Simulation summary

According to r²SCAN, SnSi6C in Cm has a unit cell volume of 296.7 Å³ and a number of formula units Z of 2.
According to HSE06, NaMnF3 (sodium trifluoromanganate) in Cmcm has a unit cell volume of 250.8 Å³, a number of atoms in the cell of 20 and a volume per atom of 12.54 Å³.
According to LDA, CaCdZnO3 in P21/m has a unit cell volume (12 atoms) of 139.9 Å³.
According to PBEsol, IrAsTe in Pmn21 has a unit cell volume (Z = 2) of 122.1 Å³.
According to PBEsol, TiAl2 in Pmmn has a unit cell volume (6 atoms) of 97.56 Å³ and a volume per atom of 16.26 Å³.
According to r²SCAN, NdTiTaO6 in Pna21 has a unit cell volume (36 atoms) of 441.7 Å³.
According to r²SCAN, Cd3STe2 in Imm2 has a unit cell volume (12 atoms) of 380.0 Å³ and a volume per atom of 31.66 Å³.
At the PBEsol level, KMnVF6 in P312 shows a unit cell volume (9 atoms) of 142.8 Å³ and a volume per atom of 15.87 Å³.